Computed values

Q: What does DFT (r2SCAN) give for Y2AuGa2 [C2/m]?
A: The density of states at the Fermi level with spin-orbit coupling is 0.39 per eV per atom.

Q: What does DFT (r2SCAN) give for CaSnGe [Cmcm]?
A: The density of states at the Fermi level with spin-orbit coupling is 0.41 per eV per atom.

Task: estimate the DFT (r2SCAN) result for monoclinic IrNb₆Ru₅ [Cm, #8].
Answer: density of states at the Fermi level with spin-orbit coupling 0.52 per eV per atom and cohesive energy Ec including the spin-orbit interaction 6.62 eV per atom

Q: What does DFT (r2SCAN) give for Sc3Cu4Sn2 [P-62m]?
A: The density of states at the Fermi level with spin-orbit coupling is 0.62 per eV per atom.

Q: What does DFT (r2SCAN) give for Fe2Rh3Ir5 [C2/m]?
A: The density of states at the Fermi level with spin-orbit coupling is 0.83 per eV per atom and the cohesive energy Ec including the spin-orbit interaction is 5.78 eV per atom.

Q: What does DFT (r2SCAN) give for Hf4AgIn3 [I4/mmm]?
A: The density of states at the Fermi level with spin-orbit coupling is 0.67 per eV per atom.

Q: What does DFT (r2SCAN) give for cubic BaNi₄Sb₁₂ [Im3̄, #204]?
A: The density of states at the Fermi level with spin-orbit coupling is 0.68 per eV per atom.

Task: estimate the r2SCAN+rVV10 result for rhombohedral As₂CaSn₂ [R3̄m, #166].
Answer: density of states at the Fermi level with spin-orbit coupling 0.06 per eV per atom